DFT results

We ran r2SCAN on Sr2PdGa3 in P-6m2 and found that its unit-cell volume (6 atoms) is 151.5 Å³.

We ran PBEsol on Ca2Se3 in I41md and found that its unit-cell volume is 474.4 Å³, its number of formula units Z is 4 and its volume per atom is 23.72 Å³.

When CuHfP2 in P4/nmm is calculated with MS2, the unit-cell volume (8 atoms) is 117.1 Å³.

We ran PET-MAD-S 1.6 (machine-learned potential) on SrCu4Sn2 in I4/mcm and found that its unit-cell volume is 516.9 Å³, its number of formula units Z is 4 and its volume per atom is 18.46 Å³.

When Mg2Al2SbN5 in P21 is calculated with r2SCAN, the unit-cell volume (20 atoms) is 241.6 Å³ and the volume per atom is 12.08 Å³.

When LaB2 in P6/mmm is calculated with r2SCAN, the unit-cell volume (3 atoms) is 41.49 Å³.

When gold is calculated with PBE, the unit-cell volume (4 atoms) is 73.32 Å³ and the volume per atom is 18.33 Å³.

When Mn2Au2O5 in C2/m is calculated with r²SCAN+U, the unit-cell volume (Z = 2) is 212.4 Å³.

We ran r2SCAN on Ca5Tl4Sn in P4/mmm and found that its unit-cell volume (10 atoms) is 286.4 Å³.

We ran r2SCAN on Li2ZrN2 in P-3m1 and found that its unit-cell volume (Z = 1) is 50.50 Å³.

We ran PBEsol on Y5Pt2Bi in I4/mcm and found that its unit-cell volume is 810.8 Å³ and its number of formula units Z is 4.

We ran r2SCAN on Li2MgH4 in Pbam and found that its unit-cell volume (Z = 2) is 131.5 Å³.

When PbCu3S2Se2 in Fmm2 is calculated with r2SCAN, the unit-cell volume is 686.1 Å³ and the number of formula units Z is 4.

When Hf4RhCu in P4/mmm is calculated with r²SCAN+SOC, the unit-cell volume (6 atoms) is 111.6 Å³.

We ran r2SCAN on NaNbTe2 in P-6m2 and found that its unit-cell volume (Z = 1) is 102.8 Å³.

When PbO2 in I-42d is calculated with r2SCAN, the unit-cell volume is 252.5 Å³, the number of atoms in the cell is 12 and the volume per atom is 21.04 Å³.